compound	space group	functional	result
monoclinic Co3Pt2	C2/m	DFT-PBEsol	cell volume 124.4 Å³; number of formula units Z 2; volume per atom 12.44 Å³
ZrTeSe4	P2/m	SevenNet-0+D3(BJ) (machine-learned potential)	volume of the conventional unit cell (Z = 1) 153.5 Å³